Computed values

crystal; space group; functional; result
alpha-sodium trioxovanadate(V); -; r2SCAN; "hole polaron coupling constant (Froehlich alpha) 6.40; effective LO phonon energy ħω_LO 63 meV"
rhombohedral BiCO₃; R3̄m, rhombohedral; r²SCAN+rVV10 and r²SCAN; "hole polaron coupling constant (Froehlich alpha) 2.81; stabilisation energy of the hole polaron 105 meV; hole effective mass including the polaron correction 1.2 m₀; effective LO phonon energy ħω_LO 34 meV"
scheelite LuNbO4; I41/a; r2SCAN; "hole polaron coupling constant (Froehlich alpha) 4.12; stabilisation energy of the hole polaron 279 meV; hole effective mass including the polaron correction 7.2 m₀; effective LO phonon energy ħω_LO 64 meV"
Ba6TeSe5; C2/m; r²SCAN+rVV10 and r²SCAN; "hole polaron coupling constant (Froehlich alpha) 2.69; stabilisation energy of the hole polaron 58 meV; hole effective mass including the polaron correction 1.2 m₀; effective LO phonon energy ħω_LO 21 meV"